antiperovskite Ho3AlC / PBEsol, quasi-harmonic to first order, at constant pressure / molar heat capacity C_p at 300 K using the PBEsol functional: 116.0 J/(mol K)
LaAlSi (I4_1md) / PBEsol, quasi-harmonic to first order, at constant pressure / molar heat capacity C_p at 300 K using the PBEsol functional: 69.0 J/(mol K)
monoclinic TbNbO4 / PBEsol, quasi-harmonic to first order, at constant pressure, with the electrons' part, if any / molar heat capacity C_p at 300 K using the PBEsol functional: 116.4 J/(mol K)
MoZn7 (Fm-3m) / PBEsol, quasi-harmonic to first order, at constant pressure, with the electrons' part, if any / molar heat capacity C_p at 300 K using the PBEsol functional: 197.6 J/(mol K)